DFT results

Calculations on cesium chromium trichloride (CsCrCl3) in C2221 with r²SCAN+rVV10 yield a unit cell volume (Z = 8) of 1050 Å³. With r2SCAN meta-GGA, we obtain for Cu2ZnCl4 (copper zinc chloride) in I-42m a unit cell volume (14 atoms) of 301.6 Å³. Calculations on W2RuPt3Ni2 intermetallic in Fmmm with r2SCAN meta-GGA yield a unit cell volume of 446.7 Å³ and a number of formula units Z of 4. Calculations on (N2H6)(C2O2N8) in P-1 with r²SCAN+rVV10 yield a unit cell volume (Z = 1) of 170.2 Å³. With HSEsol, we obtain for LBO (lithium triborate) a unit cell volume of 314.6 Å³ and a number of atoms in the cell of 36. With r²SCAN+rVV10, we obtain for carbon (C) in Fmmm a unit cell volume of 70.45 Å³ and a number of atoms in the cell of 8. With optB88-vdW, we obtain for TiW2Ru intermetallic in Immm a unit cell volume (Z = 2) of 123.3 Å³. Calculations on HfSc3Co2 intermetallic in Fmm2 with r2SCAN meta-GGA yield a unit cell volume (Z = 4) of 438.9 Å³.